DFT results

| Crystal | Symmetry | Method | Result |
|---|---|---|---|
| Co3Ir | Pmm2 | SevenNet-0 (machine-learned potential) | unit cell volume 46.85 Å³; number of atoms in the cell 4 |
| Tl2CdBr8 | C2/m | r²SCAN+rVV10 | volume of the unit cell (Z = 2) 691.9 Å³ |
| PbCdS2 | I4/mcm | r2SCAN | unit-cell volume (16 atoms) 364.0 Å³ |
| CuAu-ordered AlGaN2 | - | PET-OMat-S (machine-learned potential) | cell volume V 44.76 Å³; number of formula units Z 1 |
| Co2RhAl3 | P4/mmm | r2SCAN | unit cell volume 71.89 Å³; number of formula units Z 1 |
| Na4SnO3 | P-1 | r2SCAN | unit cell volume 273.9 Å³; number of atoms in the cell 16 |
| PmIrSi2 | Cmcm | r2SCAN | unit-cell volume (16 atoms) 297.1 Å³ |
| W2PdPtNi2 | P4mm | r2SCAN | unit cell volume 82.31 Å³; number of formula units Z 1; volume per atom 13.72 Å³ |